Simulation summary

According to r2SCAN+rVV10, monoclinic Mg₃O₂S [C2/m, no. 12] has a D_calc of 2.85 g/cm³, an energy relative to the most stable decomposition products of 79 meV atom⁻¹ and a cohesive energy Ec of 4.88 eV atom⁻¹.
At the r2SCAN+rVV10 level, Zr2SeS3 [Pmn21] shows a mean on-site force constant Φii of Zr of 167 N/m, a mean on-site force constant Φii of Se of 118 N/m and a mean on-site force constant Φii of S of 125 N/m.
At the r²SCAN level, orthorhombic Y₃Ir₂Si₂ [Pbcm, no. 57] shows a spontaneous magnetization of 0.043 T and a spin polarisation at the Fermi level of -3 %.
At the r²SCAN level, electron self-trapping in double perovskite Sr₂YTaO₆ shows a stabilisation energy of the self-trapped state of 0.22 eV, an energy level below the conduction band minimum of 1.08 eV and a lattice distortion energy of 0.86 eV.